{"compound": "monoclinic SrAuF₆", "space_group": "C2/m, No. 12", "method": "DFT (r2SCAN)", "net moment [μB/atom]": 0.00}
{"compound": "orthorhombic Ag₂MgGeS₄", "space_group": "Pmn2₁, No. 31", "system": "(110) slab, top layer Mg, then S, from the bulk band edges", "method": "DFT (r2SCAN)", "surface electron affinity [eV]": 4.09}
{"compound": "KBePO4", "space_group": "Pna21", "system": "Al on Be's site", "method": "hybrid DFT (HSE06)", "transition level above valence band (+1/-1) [eV]": 5.70, "transition level below conduction band (+1/-1) [eV]": 1.51}
{"compound": "monoclinic BaOsO₄I", "space_group": "C2/m, No. 12", "method": "hybrid DFT (HSE06)", "computed least direct gap [eV]": 1.73}
{"compound": "orthorhombic MgZnO₂", "space_group": "Pmc2₁, No. 26", "system": "n-type carriers", "method": "HSE06 with spin–orbit coupling", "Seebeck coefficient at 900 K (doping 1e+18 per cm³) [μV/K]": -490, "Seebeck coefficient at 900 K (doping 1e+19 per cm³) [μV/K]": -295, "Seebeck coefficient at 900 K (doping 1e+20 per cm³) [μV/K]": -122}
{"compound": "orthorhombic YbPtSi", "space_group": "Pnma, No. 62", "method": "DFT (r2SCAN)", "reflectance (450 nm) [%]": 41, "reflectance (550 nm) [%]": 47, "reflectance (633 nm) [%]": 49, "reflectance (650 nm) [%]": 51}
{"compound": "rhombohedral In₆WO₁₂", "space_group": "R3̄, No. 148", "system": "tungsten-site vacancy", "method": "r2SCAN with HSE06 band edges", "transition level above valence band (+4/+3) [eV]": 1.33, "transition level below conduction band (+4/+3) [eV]": 2.37, "transition level above valence band (-1/-2) [eV]": 2.33, "transition level below conduction band (-1/-2) [eV]": 1.36}
{"compound": "orthorhombic La₂Rh₂Sn", "space_group": "Immm, No. 71", "method": "DFT (r2SCAN)", "wavelength (dip in reflectance) [nm]": 470, "reflectance (dip in reflectance) [%]": 47}